Computed values

A sheet of LiZnCl3 (space group C2/m, #12) (1L) was studied in r²SCAN+D4, where its cleavage energy equals 0.2 J/m².